First-principles data

According to r²SCAN+rVV10, the B1 NaI (100)/orthorhombic PbO (100) interface has a work of separation (WoS) of 0.20 J/m2, a shortest distance across the interface of 3.74 angstrom and an interface dipole potential step ΔV of 0.11 eV.